Simulation summary

PBEsol predicts that RhMo in #123 has an entropy at 298.15 K of 62.44 J/(mol K).
PET-OMat, harmonic, on a structure that the potential relaxed and DFT didn't predicts that Zn2CuO3 in #131 has an edge ratio ν_high/ν_low of the lowest-lying vibrational band gap predicted by an ML potential (1 for a gapless spectrum) of 1, a MLIP zero-point energy E_ZPE of 54.8 meV per atom and a vibrational contribution to the entropy at T = 298 K (ML potential) of 141.0 J/(mol K).
r2SCAN+rVV10, harmonic predicts that TaSb2 in C2/m (element: Sb) has a ratio of the frequencies just above and just below the lowest phonon gap in r2SCAN (1 for a gapless spectrum) of 1.06, a zero-point vibrational energy (ZPVE) from the r2SCAN meta-GGA of 26.5 meV per atom, a r2SCAN vibrational entropy at 298 K of 108.0 J/(mol K), an antimony phonon band centre ωav (r2SCAN) of 144 cm-1, a mean force constant of Sb (r2SCAN) of 161 N/m and a one-dimensional root-mean-square displacement of antimony at 0 K from r2SCAN of 0.0327 Å.
r²SCAN gives ThCo2Sn2 in P4/nmm a ΔE_hull of 89 meV per atom, a cohesive energy Ec of 4.64 eV per atom, a N(EF) of 0.57 per eV per atom, a bare linear specific-heat coefficient γb of 6.75 mJ/(mol K²), a D_calc of 9.79 g/cc and a ΔEf with SOC of -0.261 eV per atom.
r²SCAN gives Ni2Ta4C in #227 a ΔE_hull of 0.0 meV per atom, a cohesive energy Ec of 7.43 eV per atom, a N(EF) of 0.88 per eV per atom, a bare linear specific-heat coefficient γb of 14.56 mJ/(mol K²), a D_calc of 14.47 g/cc and a ΔEf with SOC of -0.476 eV per atom.
r²SCAN predicts that RuSc6Ge2 in #189 has a ΔE_hull of 38 meV per atom, a cohesive energy Ec of 4.92 eV per atom, a N(EF) of 0.53 per eV per atom, a bare linear specific-heat coefficient γb of 11.25 mJ/(mol K²) and a D_calc of 4.66 g/cc.
PBEsol+DMFT gives ScNb2Mg2 in #139 (same cell size and shape as Mg2Hf2Sc) a γ of 11.645 mJ/(mol K²).
r2SCAN, harmonic gives TiY2O5 in #62 a ratio of the frequencies just above and just below the lowest phonon gap in r2SCAN (1 for a gapless spectrum) of 1, a zero-point vibrational energy (ZPVE) from the r2SCAN meta-GGA of 65.6 meV per atom and a r2SCAN vibrational entropy at 298 K of 145.6 J/(mol K).